Calculated properties

| crystal | space group | case | method | result |
|---|---|---|---|---|
| tetragonal MoNiRu2 intermetallic | P4/mmm | - | DFT (r2SCAN) | volume-specific absorption cross-section σ_abs/V of a small sphere in H₂O (400–700 nm) 6.1 μm²/μm³; volume-specific absorption cross-section σ_abs/V of a small sphere in H₂O (700–1350 nm) 2.1 μm²/μm³ |
| trigonal Sc2In4O9 (scandium indium oxide) | P-3c1 | - | r2SCAN+rVV10 | formation energy per atom -2.54 eV atom⁻¹ |
| orthorhombic C2H8Br2Si2 | Pbca | - | r2SCAN+rVV10 | average Bader charge of Si 2.77 e; average Bader charge of C -0.76 e; average Bader charge of H -0.32 e; average Bader charge of Br -0.72 e |
| orthorhombic Cu2ZnGeTe4 | Aem2 | - | HSE12s | calculated electronic band gap 0.00 eV |
| monoclinic ZrTi2O6 (zirconium titanium oxide) | Cm | - | DFT (r2SCAN) | elastic stiffness constant C46 -7.2 GPa |
| β-MoGe2 | I4/mmm | holes | HSE06+SOC | Seebeck coefficient at 600 K and a carrier concentration of 1e+18 cm⁻³ -4 μV/K; Seebeck coefficient at 600 K and a carrier concentration of 1e+19 cm⁻³ -4 μV/K; Seebeck coefficient at 600 K and a carrier concentration of 1e+20 cm⁻³ -1 μV/K; Seebeck coefficient at 600 K and a carrier concentration of 1e+21 cm⁻³ 17 μV/K |
| rhombohedral LuSF | R-3m | - | DFT (r2SCAN) | main Raman peak position 221 1/cm; area percentage of the strongest Raman peak 81; Raman scattering efficiency S of the strongest mode 280 ×10⁻⁹ per cm per sr; total Raman efficiency S_tot 340 ×10⁻⁹ per cm per sr; mean optical dielectric constant 4.60 |
| monoclinic Cs3RbAu2P2 (cesium rubidium gold phosphide) | Pm | - | DFT (r2SCAN) | directional harmonic mean hole mass ⟨1/mh*⟩⁻¹ 1.018 m₀ |
| monoclinic HoWO4Cl | C2/m | - | DFT (r2SCAN) | elastic stiffness constant C11 160 GPa; elastic stiffness constant C12 45.1 GPa; elastic stiffness constant C13 69.8 GPa; elastic stiffness constant C22 169 GPa; elastic stiffness constant C23 27.3 GPa; elastic stiffness constant C33 125 GPa |
| cubic TaNi2Pb intermetallic | Fm-3m | - | DFT (PBEsol) | mean atomic volume 14.9 Å³ per atom |
| monoclinic Rb3Cd2SbO6 | C2/m | - | DFT (r2SCAN) | number of electrons in occupied 5p states per Sb atom 1.1; VBM-referenced center of mass of the occupied Sb 5p partial DOS -3.66 eV; number of electrons in occupied 2p states per O atom 5.2; VBM-referenced center of mass of the occupied O 2p partial DOS -1.79 eV |
| trigonal SrPtWO6 (strontium platinum tungsten oxide) | P312 | at a temperature of 300 K | DFT (r2SCAN) | frequency at which the normalised accumulated lattice thermal conductivity reaches 50% 53 1/cm; frequency at which the normalised accumulated lattice thermal conductivity reaches 90% 127 1/cm |